First-principles data

lead bromochloride in Pnma, no. 62 / r²SCAN+rVV10 / ρ_calc: 6.58 g/cm3 / formation energy with respect to competing phases: -18 meV per atom / crystal binding energy relative to isolated atoms: 3.24 eV per atom
Ga5Al(BO3)6 in P-1, no. 2 / r²SCAN / ρ_calc: 4.77 g/cm3 / formation energy with respect to competing phases: 2 meV per atom / crystal binding energy relative to isolated atoms: 5.98 eV per atom
Nb6OsPt in Pm-3, no. 200 / r²SCAN / ρ_calc: 11.39 g/cm3 / formation energy with respect to competing phases: -17 meV per atom / crystal binding energy relative to isolated atoms: 6.95 eV per atom / density of states at the Fermi level: 0.57 per eV per atom
Fe3S4 in C2/m / r²SCAN / ρ_calc: 3.87 g/cm3 / formation energy with respect to competing phases: 99 meV per atom / crystal binding energy relative to isolated atoms: 4.13 eV per atom / density of states at the Fermi level: 0.34 per eV per atom; vs experimental value: Fe3S4 (spinel, Fd-3m): density = 4.08 g/cm³ (from unit cell)
rock-salt barium sulfide in Fm-3m, no. 225, (110) in-plane biaxial strain of -2.4% / GGA-PBEsol / ρ_calc: 4.547 g/cm3 / mean NN distance: 3.094 angstrom / minimum distance from S to its nearest neighbors: 3.094 angstrom / longest S–X distance (X = first-shell neighbor): 3.163 angstrom / out-of-plane strain normal to (110): 1.873 %; vs experimental value: unstrained BaS (Fm-3m): density = 4.25 g/cm³
AuPS4 in P-1, no. 2 / r²SCAN+rVV10 / ρ_calc: 3.86 g/cm3 / formation energy with respect to competing phases: -26 meV per atom / crystal binding energy relative to isolated atoms: 3.46 eV per atom
TiVO4 in Cmmm, no. 65, 1/1 SL / GGA-PBEsol / ρ_calc: 4.488 g/cm3 / mean NN distance: 1.920 angstrom / a-axis length: 6.441 angstrom / unit cell dimension b: 6.501 angstrom / c-axis lattice parameter: 2.877 angstrom / average nearest-neighbor distance around V (CN = 6): 1.918 angstrom
AlMoReO8 in P3m1, no. 156 / r²SCAN / ρ_calc: 4.47 g/cm3 / formation energy with respect to competing phases: 8 meV per atom / crystal binding energy relative to isolated atoms: 5.80 eV per atom
CuCO2F in I-42m, no. 121 / r²SCAN+D4 / ρ_calc: 3.05 g/cm3 / formation energy with respect to competing phases: 193 meV per atom
BaAtI in P4/nmm, no. 129 / r²SCAN+rVV10 / ρ_calc: 5.89 g/cm3 / formation energy with respect to competing phases: 38 meV per atom
RbPtIrF6 in Pmmm, no. 47 / r²SCAN / ρ_calc: 6.44 g/cm3 / formation energy with respect to competing phases: 318 meV per atom / crystal binding energy relative to isolated atoms: 3.68 eV per atom
Sr4N2IF in R-3m, no. 166 / r²SCAN / ρ_calc: 4.78 g/cm3 / formation energy with respect to competing phases: 17 meV per atom / crystal binding energy relative to isolated atoms: 4.03 eV per atom
TaSiC2 in P3m1, no. 156 / r²SCAN / ρ_calc: 7.891 g/cm3 / mean NN distance: 1.960 angstrom / a-axis length: 3.224 angstrom / c-axis lattice parameter: 10.90 angstrom / ⟨dNN⟩ (Ta site, 4-fold coordination): 2.066 angstrom
bismuth copper oxytelluride in P4/nmm, no. 129 / r²SCAN+D4 / ρ_calc: 8.97 g/cm3 / formation energy with respect to competing phases: 24 meV per atom
TiTc2Sb in Fm-3m, no. 225 / r²SCAN / ρ_calc: 9.71 g/cm3 / formation energy with respect to competing phases: -76 meV per atom / crystal binding energy relative to isolated atoms: 5.34 eV per atom / density of states at the Fermi level: 0.50 per eV per atom
VSiP in C2/m, no. 12 / r²SCAN / ρ_calc: 4.31 g/cm3 / formation energy with respect to competing phases: 231 meV per atom / crystal binding energy relative to isolated atoms: 4.62 eV per atom / density of states at the Fermi level: 0.32 per eV per atom
Po3TeO9 in R-3, no. 148 / r²SCAN+rVV10 / ρ_calc: 8.43 g/cm3 / formation energy with respect to competing phases: 3 meV per atom / crystal binding energy relative to isolated atoms: 3.84 eV per atom
Ca2Ru2O7 in Fd-3m / r²SCAN / ρ_calc: 4.94 g/cm3 / formation energy with respect to competing phases: 6 meV per atom / crystal binding energy relative to isolated atoms: 5.31 eV per atom
Er2Th3Mg3 in Im-3m, no. 229 / r²SCAN / ρ_calc: 7.78 g/cm3 / density of states at the Fermi level: 1.032 per eV per atom
VIrP in Pnma, no. 62 / r²SCAN / ρ_calc: 11.23 g/cm3 / crystal binding energy relative to isolated atoms: 5.87 eV per atom
BaMg7Cd2 in P6/mmm / r²SCAN / ρ_calc: 3.47 g/cm3 / crystal binding energy relative to isolated atoms: 1.70 eV per atom / density of states at the Fermi level: 0.33 per eV per atom
TlAgTe in P-62m, no. 189 / GGA-PBE / ρ_calc: 8.57 g/cm3 / formation energy with respect to competing phases: 59 meV per atom / crystal binding energy relative to isolated atoms: 2.47 eV per atom / density of states at the Fermi level: 0.13 per eV per atom
Ga6P5SCl in Pmn21, no. 31 / r²SCAN+D4 / ρ_calc: 3.88 g/cm3 / formation energy with respect to competing phases: 3 meV per atom
SrNb2O6 in C2/m / GGA-PBEsol / ρ_calc: 4.69 g/cm3; vs experimental value: SrNb2O6 (monoclinic, P21/c): density = 5.11 g/cm³ (298 K)
Ti6C2O in P-31m, no. 162 / r²SCAN / ρ_calc: 4.76 g/cm3 / formation energy with respect to competing phases: 70 meV per atom / crystal binding energy relative to isolated atoms: 6.24 eV per atom / density of states at the Fermi level: 0.83 per eV per atom
LiMn2Se2S in Cmc21, no. 36 / r²SCAN / ρ_calc: 3.66 g/cm3 / formation energy with respect to competing phases: 94 meV per atom / density of states at the Fermi level: 0.37 per eV per atom
NaMnVO4 in Cmcm, no. 63 / GGA-PBE / ρ_calc: 3.61 g/cm3 / formation energy with respect to competing phases: 6 meV per atom / crystal binding energy relative to isolated atoms: 5.33 eV per atom
potassium metaantimonate in Pm-3m, no. 221 / r²SCAN / ρ_calc: 5.57 g/cm3 / crystal binding energy relative to isolated atoms: 4.08 eV per atom / density of states at the Fermi level: 0.035 per eV per atom
sodium iron arsenide in P4/nmm, no. 129 / r²SCAN / ρ_calc: 4.51 g/cm3 / formation energy with respect to competing phases: -67 meV per atom / crystal binding energy relative to isolated atoms: 3.28 eV per atom
ErCuSn in F-43m / GGA-PBE / ρ_calc: 8.71 g/cm3 / density of states at the Fermi level: 0.15 per eV per atom
K2AuBi in Cmcm, no. 63 / r²SCAN+rVV10 / ρ_calc: 5.87 g/cm3 / formation energy with respect to competing phases: -36 meV per atom / crystal binding energy relative to isolated atoms: 2.54 eV per atom
Ba3Bi2ThO9 in P3c1, no spin / r²SCAN / ρ_calc: 7.74 g/cm3 / crystal binding energy relative to isolated atoms: 5.35 eV per atom